monoclinic MnSrSi$_2$O$_6$ (space group #15), temp. 300 K by r²SCAN+U -> frequency below which phonons contribute 50% of κ$_L$ 84 cm-1, frequency below which phonons contribute 90% of κ$_L$ 410 cm-1
monoclinic Ti$_4$La$_2$O$_{11}$ (space group #15), temp. 300 K by r2SCAN -> frequency below which phonons contribute 50% of κ$_L$ 52 cm-1, frequency below which phonons contribute 90% of κ$_L$ 215 cm-1
C-type Yb$_2$Si$_2$O$_7$, temp. 600 K by r2SCAN -> frequency below which phonons contribute 50% of κ$_L$ 58 cm-1, frequency below which phonons contribute 90% of κ$_L$ 336 cm-1
L12 Pt$_3$Fe, temp. 300 K by r2SCAN -> frequency below which phonons contribute 50% of κ$_L$ 64 cm-1, frequency below which phonons contribute 90% of κ$_L$ 140 cm-1
rhombohedral NbIr$_3$Ba$_4$O$_{12}$ (space group #166), temp. 600 K by r2SCAN -> frequency below which phonons contribute 50% of κ$_L$ 60 cm-1, frequency below which phonons contribute 90% of κ$_L$ 242 cm-1
monoclinic Sn$_2$Cd$_2$As$_3$P (space group #5), temp. 600 K by r²SCAN+rVV10 -> frequency below which phonons contribute 50% of κ$_L$ 29 cm-1, frequency below which phonons contribute 90% of κ$_L$ 79 cm-1
monoclinic CdSrB$_2$O$_5$ (space group #15), temp. 300 K by r2SCAN -> frequency below which phonons contribute 50% of κ$_L$ 44 cm-1, frequency below which phonons contribute 90% of κ$_L$ 116 cm-1
barium neodymium palladium oxide (BaNd2PdO5) (space group P4/mbm), at 300 K by r2SCAN -> frequency below which phonons contribute 50% of κ$_L$ 59 cm-1, frequency below which phonons contribute 90% of κ$_L$ 273 cm-1
Ca2SiS4 (space group Pnma), at 600 K by r2SCAN -> frequency below which phonons contribute 50% of κ$_L$ 51 cm-1, frequency below which phonons contribute 90% of κ$_L$ 151 cm-1
NaErO2 (space group R-3m), at 300 K by r2SCAN -> frequency below which phonons contribute 50% of κ$_L$ 85 cm-1, frequency below which phonons contribute 90% of κ$_L$ 173 cm-1
SrHf(BO3)2 (space group R-3), at 300 K by r2SCAN -> frequency below which phonons contribute 50% of κ$_L$ 59 cm-1, frequency below which phonons contribute 90% of κ$_L$ 160 cm-1
monoclinic Ac$_2$CN$_2$S$_2$ (space group #12), temp. 300 K by r2SCAN -> frequency below which phonons contribute 50% of κ$_L$ 46 cm-1, frequency below which phonons contribute 90% of κ$_L$ 97 cm-1